According to harmonic phonons (r²SCAN+U, with PBEsol+U's Born charges), MgNi₄O₈ in R-3m, #166 has a lowest optical phonon frequency at Γ from r2SCAN+U (negative if imaginary) of 182 cm-1, a r²SCAN+U mean phonon frequency ⟨ω⟩ of 442 cm-1, a vibrational zero-point energy at the r2SCAN+U level of 82.2 meV atom⁻¹, a maximum phonon frequency (r2SCAN+U) of 683 cm-1 and a harmonic volumetric phonon heat capacity ρc_v at 298 K calculated with r²SCAN+U of 2.726 MJ/(m³·K).